monoclinic zirconium(IV) oxide (P21/c, #14), Sc_Zr defect, at the chemical potential limit most favorable to the defect | r²SCAN with HSE06 band edges | E_f(q = +2, EF = E_VBM): 0.36 eV | E_f(q = +1, EF = E_VBM): 1.07 eV | E_f(q = 0, EF = E_VBM): 1.80 eV | E_f(q = -1, EF = E_VBM): 2.56 eV
As2SeS2 (P21/c), N on Se's site, in the growth that favours it most | r²SCAN+rVV10 with HSE06 band edges | E_f(q = +1, EF = E_VBM): 3.00 eV | E_f(q = 0, EF = E_VBM): 3.21 eV | E_f(q = -1, EF = E_VBM): 3.84 eV
bismuth(III) iodide (BiI3) (P-31m, #162), La_Bi defect, Δμ from equilibrium with the host's decomposition products | r²SCAN+rVV10 with HSE06 band edges (remark: further charges may be stable) | E_f(q = 0, EF = E_VBM): 0.32 eV | E_f(q = -1, EF = E_VBM): 3.14 eV | E_f(q = -2, EF = E_VBM): 5.87 eV
Hf3O3N2 (Cmcm), interstitial H, in the growth that favours it most | r²SCAN with HSE06 band edges (remark: further charges may be stable) | E_f(q = +1, EF = E_VBM): -1.29 eV | E_f(q = -1, EF = E_VBM): 4.28 eV
CdIn4P4Se (R3m), Cd vacancy, in the growth that favours it most | r²SCAN+rVV10 with HSE06 band edges (remark: further charges may be stable) | E_f(q = +2, EF = E_VBM): 2.67 eV | E_f(q = -1, EF = E_VBM): 2.39 eV | E_f(q = -2, EF = E_VBM): 3.06 eV
yttrium orthoscandate (YScO3) (P63cm, #185), Zr_Sc defect, at the chemical potential limit most favorable to the defect | r²SCAN with HSE06 band edges | E_f(q = +1, EF = E_VBM): -3.75 eV | E_f(q = 0, EF = E_VBM): 0.29 eV | E_f(q = -1, EF = E_VBM): 4.84 eV
MgZn3S4 (P-43m), Zn on S's site, in the growth that favours it most | r²SCAN with HSE06 band edges (remark: further charges may be stable) | E_f(q = +2, EF = E_VBM): -0.82 eV | E_f(q = +1, EF = E_VBM): 1.06 eV | E_f(q = 0, EF = E_VBM): 3.13 eV | E_f(q = -1, EF = E_VBM): 6.20 eV | E_f(q = -2, EF = E_VBM): 9.82 eV
magnesium zinc phosphide (Mg2ZnP2) (P3m1, #156), C_P defect, position 1c, fractional coordinates 2/3, 1/3, 0.13, growth conditions minimizing the defect's E_f | r²SCAN with HSE06 band edges | E_f(q = 0, EF = E_VBM): 2.79 eV | E_f(q = -1, EF = E_VBM): 2.81 eV
ordered SrSe0.25S0.75 (C2/m, #12), F_S defect, Wyckoff position 4i (0.25, 0, 0.75), at the chemical potential limit that most favours the defect | r²SCAN+rVV10 with HSE06 band edges | E_f(q = +1, EF = E_VBM): -1.97 eV | E_f(q = 0, EF = E_VBM): 1.17 eV | E_f(q = -1, EF = E_VBM): 4.80 eV
Cu1 S5 Sb2 Sc1 (Cmc21, #36), Va_Cu defect, at the chemical potential limit most favorable to the defect | r²SCAN+rVV10 with HSE06 band edges | E_f(q = 0, EF = E_VBM): 1.32 eV | E_f(q = -1, EF = E_VBM): 1.35 eV
α-magnesium pyrovanadate, Va_O defect, lattice site 4e (0.25, 0.14, 0.68), growth environment where the defect forms most readily | r²SCAN with HSE06 band edges (remark: further charges may be stable) | E_f(q = +2, EF = E_VBM): -3.23 eV | E_f(q = +1, EF = E_VBM): -0.74 eV | E_f(q = 0, EF = E_VBM): 2.84 eV
pentacene (C22H14) (P21, #4), B_C defect, lattice site 2a (0.18 0.66 0.23), host decomposition products as atomic reservoirs | r²SCAN+rVV10 with HSE06 band edges | E_f(q = +1, EF = E_VBM): 2.37 eV | E_f(q = 0, EF = E_VBM): 1.68 eV | E_f(q = -1, EF = E_VBM): 2.81 eV
silver magnesium tin sulfide (Ag2MgSnS4) (I-4, #82), Al_Sn defect, at the chemical potential limit most favorable to the defect | r²SCAN with HSE06 band edges | E_f(q = +1, EF = E_VBM): 1.46 eV | E_f(q = 0, EF = E_VBM): 1.29 eV | E_f(q = -1, EF = E_VBM): 1.39 eV
Ca3Al2P4 (C2/c), Ca vacancy, site 8f at 0.12 0.37 0.97, in the growth that favours it most | r²SCAN with HSE06 band edges | E_f(q = -1, EF = E_VBM): 2.77 eV | E_f(q = -2, EF = E_VBM): 2.93 eV
Cu3PSe4 (Pmn21), Cu vacancy, site 2a at 0 0.15 0, in the growth that favours it most | r²SCAN with HSE06 band edges | E_f(q = 0, EF = E_VBM): 0.13 eV | E_f(q = -1, EF = E_VBM): 0.17 eV
Ga5 P3 Se3 (Pmm2, #25), Va_Ga defect, 1a site (0, 0, 0), most favorable growth conditions for the defect | r²SCAN with HSE06 band edges (remark: further charges may be stable) | E_f(q = +1, EF = E_VBM): 2.78 eV | E_f(q = 0, EF = E_VBM): 3.26 eV | E_f(q = -1, EF = E_VBM): 3.97 eV | E_f(q = -3, EF = E_VBM): 4.23 eV